{"compound": "FeB-type MnB", "space_group": "Pnma", "method": "DFT-r2SCAN", "cell volume (8 atoms) [Å³]": 66.56}
{"compound": "GeS", "space_group": "P2_13, #198", "method": "PBEsol+SOC", "cell volume (8 atoms) [Å³]": 152.4}
{"compound": "Nd5O4(TeO3)2Cl3", "space_group": "C2/m, #12", "method": "r2SCAN+rVV10", "cell volume [Å³]": 722.4, "number of formula units Z": 2}
{"compound": "BeSiO3", "space_group": "I-42d, #122", "method": "DFT-r2SCAN", "cell volume [Å³]": 408.0, "number of formula units Z": 8, "volume per atom [Å³]": 10.20}
{"compound": "SrMnSO2", "space_group": "P4/mmm, #123", "method": "DFT (LDA)", "cell volume (Z = 1) [Å³]": 66.68}
{"compound": "KNa2BN2", "space_group": "I4/mmm, #139", "method": "WC", "cell volume [Å³]": 181.9, "number of formula units Z": 2}
{"compound": "P2O3F4", "space_group": "Pcca, #54", "method": "r2SCAN+rVV10", "cell volume [Å³]": 480.2, "number of formula units Z": 4, "volume per atom [Å³]": 13.34}
{"compound": "Cu4SnPbTe6", "space_group": "Cm, #8", "method": "DFT-PBEsol", "cell volume (Z = 2) [Å³]": 682.4}
{"compound": "NaPbNbTcO6", "space_group": "P1, #1", "method": "r2SCAN+rVV10", "cell volume (10 atoms) [Å³]": 122.4}
{"compound": "NbGe2", "space_group": "Pnma", "method": "DFT (LDA)", "cell volume [Å³]": 196.1, "number of formula units Z": 4}
{"compound": "ZrAgGe", "space_group": "I4/mmm, #139", "method": "PET-OMat-S (machine-learned potential)", "cell volume [Å³]": 225.0, "number of atoms in the cell": 12, "volume per atom [Å³]": 18.75}
{"compound": "Ti3Pt3GeSi2", "space_group": "Imm2, #44", "method": "DFT-PBEsol", "cell volume (18 atoms) [Å³]": 302.9}
{"compound": "kesterite Na2ZnSnS4", "method": "DFT-HSE06", "cell volume (Z = 2) [Å³]": 399.8}
{"compound": "PbSnS2", "space_group": "R-3m, #166", "method": "DFT-r2SCAN", "cell volume (hexagonal axes, Z = 3) [Å³]": 307.4}
{"compound": "TaNb11", "space_group": "Immm, #71", "method": "DFT-PBEsol", "cell volume [Å³]": 419.5, "number of formula units Z": 2}
{"compound": "Ac2AsO2", "space_group": "Cmce, #64", "method": "DFT-PBEsol", "cell volume [Å³]": 956.4, "number of formula units Z": 8}
{"compound": "Ta2Pb", "space_group": "I4/mmm, #139", "method": "MS-B86bl", "cell volume (Z = 2) [Å³]": 117.7}
{"compound": "NaLiTa2S6", "space_group": "R3, #146", "method": "DFT-PBEsol", "cell volume (hexagonal axes) [Å³]": 594.6, "number of formula units Z": 3, "volume per atom [Å³]": 19.82}
{"compound": "TlIn4I2Br3", "space_group": "Imm2, #44", "method": "GAM", "cell volume (Z = 2) [Å³]": 880.9, "volume per atom [Å³]": 44.04}
{"compound": "Na2CdBrCl3", "space_group": "Amm2, #38", "method": "PET-OMAD-S (machine-learned potential)", "cell volume (14 atoms) [Å³]": 359.0}
{"compound": "KScTe2", "space_group": "R-3m", "method": "DFT-HSE06", "cell volume (hexagonal axes, 12 atoms) [Å³]": 390.4, "volume per atom [Å³]": 32.53}
{"compound": "hexagonal LaBr3", "method": "vdW-DF2", "cell volume [Å³]": 272.0, "number of atoms in the cell": 8}
{"compound": "Re2GaC", "space_group": "P6_3/mmc, #194", "method": "DFT-r2SCAN", "cell volume (8 atoms) [Å³]": 99.78}
{"compound": "Al3Ga2P5", "space_group": "R3m, #160", "method": "PET-OMat-S (machine-learned potential)", "cell volume (hexagonal axes) [Å³]": 626.3, "number of formula units Z": 3, "volume per atom [Å³]": 20.88}
{"compound": "Ba3AgAu3In2", "space_group": "Cm, #8", "method": "DFT-PBEsol", "cell volume [Å³]": 506.8, "number of atoms in the cell": 18, "volume per atom [Å³]": 28.15}
{"compound": "WPd8", "space_group": "I4/mmm", "method": "PET-OMat-S (machine-learned potential)", "cell volume (18 atoms) [Å³]": 274.0, "volume per atom [Å³]": 15.22}
{"compound": "Y2O3", "space_group": "P6/mmm, #191", "method": "LAK", "cell volume [Å³]": 94.87, "number of atoms in the cell": 5}
{"compound": "BaIr", "space_group": "Cmcm", "method": "DFT-r2SCAN", "cell volume (8 atoms) [Å³]": 247.7}
{"compound": "MgCd5S3Te3", "space_group": "P3m1", "method": "MS2", "cell volume [Å³]": 354.6, "number of formula units Z": 1}
{"compound": "ordered Sn0.25Ge1.75C", "space_group": "P3m1, #156", "method": "DFT-r2SCAN", "cell volume [Å³]": 191.4, "number of atoms in the cell": 12}
{"compound": "Pb3CdSeTe3", "space_group": "Pmmm, #47", "method": "DFT-r2SCAN", "cell volume [Å³]": 253.6, "number of atoms in the cell": 8}
{"compound": "CdIrSn2", "space_group": "Cmcm, #63", "method": "PET-MAD-S 1.6 (machine-learned potential)", "cell volume (16 atoms) [Å³]": 331.2}